Computed values

* Eu6CrSi2S14 (P3): r2SCAN E_hull 8 meV per atom, crystal binding energy relative to isolated atoms 4.59 eV atom⁻¹, N(EF) 0.86 per eV per atom, unenhanced Sommerfeld coefficient γ 46.5 mJ/(mol K²), crystallographic density Dx 4.77 g/cm^3
* Ca2MnPd3As4 (P-4m2): r2SCAN E_hull 51 meV per atom, crystal binding energy relative to isolated atoms 3.91 eV atom⁻¹, N(EF) 0.39 per eV per atom, unenhanced Sommerfeld coefficient γ 9.1 mJ/(mol K²), crystallographic density Dx 6.55 g/cm^3
* orthorhombic SrZn2F7 (Cmmm): r2SCAN E_hull 82 meV per atom, crystal binding energy relative to isolated atoms 3.84 eV atom⁻¹, N(EF) 0.37 per eV per atom, unenhanced Sommerfeld coefficient γ 8.8 mJ/(mol K²), crystallographic density Dx 4.75 g/cm^3
* a-Nb0.76Hf0.24O2.38: r2SCAN+rVV10 (remark: a learned potential made the glass) vibrational contribution to the entropy at 300 K 2.37 k_B per atom, zero point energy EZP 71.2 meV per atom
* anti-CdI2-type Ti2O: PET-OMAD-S (machine-learned potential) lowest ω_opt(Γ) (< 0 if imaginary) 180.4 cm^-1, mean coefficient of linear thermal expansion at T = 300 K 8.772 ×10⁻⁶ K⁻¹, α⊥c(300 K) 8.981 ×10⁻⁶ K⁻¹, αc at 300 K 8.353 ×10⁻⁶ K⁻¹, heat-capacity-weighted average of the mode Grüneisen parameters at 300 K 1.653, constant-pressure heat capacity (Cp) at 300 K 62.04 J/(mol K)
* CePu2Br8 (Cm): r2SCAN+U E_hull 28 meV per atom, N(EF) 1.28 per eV per atom, unenhanced Sommerfeld coefficient γ 33.1 mJ/(mol K²), crystallographic density Dx 5.76 g/cm^3, density of states at the Fermi energy including spin-orbit interaction 1.23 per eV per atom
* K2PdCl4 (P4/mmm): PBEsol lowest ω_opt(Γ) (< 0 if imaginary) 77.00 cm^-1, mean coefficient of linear thermal expansion at T = 300 K 45.69 ×10⁻⁶ K⁻¹, α⊥c(300 K) 35.05 ×10⁻⁶ K⁻¹, αc at 300 K 66.97 ×10⁻⁶ K⁻¹, heat-capacity-weighted average of the mode Grüneisen parameters at 300 K 1.413, constant-pressure heat capacity (Cp) at 300 K 174.93 J/(mol K)
* tetragonal BaAg2BS4 (I-42m): r2SCAN E_hull 16 meV per atom, crystal binding energy relative to isolated atoms 4.08 eV atom⁻¹, N(EF) 0.46 per eV per atom, unenhanced Sommerfeld coefficient γ 8.72 mJ/(mol K²), crystallographic density Dx 4.96 g/cm^3
* Sc2Ni2Ge (Immm), +2% biaxial strain in the (010) plane: PBEsol+DMFT Sommerfeld coefficient 8.975 mJ/(mol K²)
* Ti6C2O (P42/mnm): r2SCAN E_hull 4 meV per atom, crystal binding energy relative to isolated atoms 6.31 eV atom⁻¹, N(EF) 0.50 per eV per atom, unenhanced Sommerfeld coefficient γ 10.62 mJ/(mol K²), crystallographic density Dx 4.73 g/cm^3
* Pb2VMo2Se10 (P-3m1): PBEsol+DMFT Sommerfeld coefficient 27.88 mJ/(mol K²)
* rhombohedral CdIn4P4Se (R3m): r2SCAN+rVV10 constant-volume heat capacity (Cv, 50 K) 81 J/(mol K), constant-volume heat capacity (Cv, 100 K) 144 J/(mol K), constant-volume heat capacity (Cv, 200 K) 207 J/(mol K), constant-volume heat capacity (Cv, 298 K) 228 J/(mol K), constant-volume heat capacity (Cv, 600 K) 244 J/(mol K), constant-volume heat capacity (Cv, 1000 K) 247 J/(mol K)
* a-In0.54Sn0.24Zn0.14Si0.08O1.59: r2SCAN+rVV10 (remark: a learned potential made the glass) vibrational contribution to the entropy at 300 K 2.55 k_B per atom, zero point energy EZP 66.0 meV per atom
* tetragonal Zr2HfNbSi4Bi4 (I4mm): PBEsol+DMFT Sommerfeld coefficient 11.60 mJ/(mol K²)
* orthorhombic MnAu5Ga (Cmcm): r2SCAN E_hull 52 meV per atom, crystal binding energy relative to isolated atoms 3.47 eV atom⁻¹, N(EF) 0.30 per eV per atom, unenhanced Sommerfeld coefficient γ 4.90 mJ/(mol K²), crystallographic density Dx 14.86 g/cm^3, formation energy with SOC -0.160 eV atom⁻¹
* orthorhombic Mg2SnO4 (Pbam): r2SCAN entropy of lattice vibrations at 50 K 3.5 J/(mol K), entropy of lattice vibrations at 100 K 19.6 J/(mol K), entropy of lattice vibrations at 200 K 67.9 J/(mol K), entropy of lattice vibrations at 298 K 114.1 J/(mol K), entropy of lattice vibrations at 600 K 217.7 J/(mol K), entropy of lattice vibrations at 1000 K 302.4 J/(mol K)